When NaFeBr4 (P-42c, no. 112) is calculated with r2SCAN+U+rVV10, the electron DOS mass m_de is 31 m_e, the 300 K effective density of conduction-band states N_C is 4.3e+21 cm⁻³, the separation between the lowest conduction band and the next one of the same spin is 0.00 eV, the effective hole mass is 20 m_e, the DOS effective mass m*_DOS (holes) is 9.7 m_e and the effective DOS N_v (T = 300 K) is 7.6e+20 cm⁻³.